CaLa3Se4 [Cmmm] by r²SCAN+rVV10 → energy above hull 34 meV/atom, cohesive energy 5.47 eV/atom, states at Fermi level 0.49 per eV per atom, unenhanced Sommerfeld coefficient 9.28 mJ/(mol K²), density 5.82 g/cm³